DFT results

ordered W₀.₂₅Mo₀.₇₅N [P1̄, triclinic] by MACE-MPA-0 (machine-learned potential) => conventional cell volume 79.51 Å³, number of atoms in the cell 8
ReCoNi₁₂Zn₂ [P4/mmm, tetragonal] by r²SCAN => unit-cell volume 175.7 Å³, number of formula units Z 1
Cd₂SnO₃ [P3̄m1, trigonal] by MACE-MPA-0 (machine-learned potential) => unit cell volume 88.15 Å³, number of formula units Z 1, volume per atom 14.69 Å³
Ga2PAs [P-3m1] by GGA-PBEsol => volume of the conventional unit cell 284.4 Å³, number of formula units Z 4
L12 Au₃Cu by GGA-PBEsol => cell volume V (4 atoms) 62.76 Å³
Zn2TiO4 [P4322] by PET-OMat-S (machine-learned potential) => unit cell volume 314.1 Å³, number of atoms in the cell 28
CaSn₂O₃ [Pnma, orthorhombic] by r2SCAN+rVV10 => volume of the conventional unit cell (Z = 4) 429.8 Å³
NiSiO₃ [C2/c, monoclinic] by r2SCAN+U => cell volume V 429.2 Å³, number of atoms in the cell 40
B₄As₃P [I4̄2m, tetragonal] by HSE => unit-cell volume (16 atoms) 208.6 Å³
V₃Co₄Ga [Fmmm, orthorhombic] by r²SCAN => unit-cell volume (32 atoms) 380.4 Å³
NaLi2P [Fm-3m] by GGA-PBEsol => unit cell volume 239.0 Å³, number of atoms in the cell 16, volume per atom 14.94 Å³
CsNaHgO2 [I4mm] by HSE => cell volume V (10 atoms) 247.6 Å³
Y4NbN5 [I4] by PET-OMat-S (machine-learned potential) => conventional cell volume 273.8 Å³, number of formula units Z 2
RbPrCdSe3 [Cmcm] by MACE-MPA-0 (machine-learned potential) => unit cell volume 781.1 Å³, number of formula units Z 4
BaTi₂Se₄ [P2/m, monoclinic] by GGA-PBEsol => cell volume (Z = 1) 174.1 Å³, volume per atom 24.87 Å³
Zr₃PbC [Cmcm, orthorhombic] by r²SCAN => volume of the unit cell 390.4 Å³, number of atoms in the cell 20
Cd2ZnF6 [Immm] by PET-MAD-S 1.6 (machine-learned potential) => cell volume 218.0 Å³, number of formula units Z 2, volume per atom 12.11 Å³
ScPtGa [Pnma, orthorhombic] by r²SCAN => unit cell volume (Z = 4) 207.0 Å³
CsCuZrS3 [Cmcm] by optB86b-vdW => unit cell volume (24 atoms) 563.0 Å³, volume per atom 23.46 Å³
MnCo₂InN [P4/mmm, tetragonal] by r²SCAN (remark: doubtful) => volume of the unit cell 59.20 Å³, number of formula units Z 1
Na₂Ta₅S₁₂ [P31m, trigonal] by r²SCAN => volume of the unit cell 429.2 Å³, number of atoms in the cell 19, volume per atom 22.59 Å³
ordered ZrS₁.₅Se₀.₅ [P3m1, trigonal] by rev-vdW-DF2 => conventional cell volume (6 atoms) 140.6 Å³
NaCl-type MgPo by r²SCAN => unit cell volume 230.8 Å³, number of formula units Z 4, volume per atom 28.85 Å³
PbZrS2 [P63/mmc] by GGA-PBEsol => unit cell volume 191.2 Å³, number of formula units Z 2